{"compound": "Zr2Fe", "space_group": "Cmcm, #63", "method": "r²SCAN", "remark": "doubtful", "cell volume V (Z = 4) [Å³]": 227.4, "volume per atom [Å³]": 18.95}
{"compound": "NaCa2Pd2", "space_group": "Immm, #71", "method": "r²SCAN", "cell volume (Z = 2) [Å³]": 235.4}
{"compound": "NaLiS2", "space_group": "P-6m2", "method": "GGA-PBE", "unit cell volume [Å³]": 316.4, "number of atoms in the cell": 16}
{"compound": "Cs2TeI4", "space_group": "P4/mmm, #123", "method": "r²SCAN+rVV10", "conventional cell volume [Å³]": 357.0, "number of formula units Z": 1, "volume per atom [Å³]": 51.00}
{"compound": "IrAl3", "space_group": "P63/mmc, #194", "method": "r²SCAN", "volume of the unit cell [Å³]": 122.3, "number of formula units Z": 2, "volume per atom [Å³]": 15.29}
{"compound": "ScZrRuCo", "space_group": "F-43m", "method": "r²SCAN+rVV10", "conventional cell volume (Z = 4) [Å³]": 256.4}
{"compound": "LiAl(BF4)F3", "space_group": "R3", "method": "r²SCAN+rVV10", "cell volume V (hexagonal axes) [Å³]": 389.1, "number of atoms in the cell": 30}
{"compound": "Sc2Ni2Sn", "space_group": "P4/mbm, #127", "method": "r²SCAN", "volume of the unit cell [Å³]": 168.2, "number of atoms in the cell": 10}
{"compound": "WMo3O12", "space_group": "Pm", "method": "r²SCAN", "unit cell volume (16 atoms) [Å³]": 207.5}
{"compound": "Re3Si", "space_group": "Pm-3n", "method": "TM", "cell volume V (Z = 2) [Å³]": 112.4}
{"compound": "Sc3Ge2", "space_group": "P21/c, #14", "method": "r²SCAN", "volume of the conventional unit cell (Z = 10) [Å³]": 1003, "volume per atom [Å³]": 20.06}
{"compound": "Cu6S5Te", "space_group": "P3m1, #156", "method": "PET-OMat-S (machine-learned potential)", "unit cell volume [Å³]": 224.5, "number of atoms in the cell": 12, "volume per atom [Å³]": 18.71}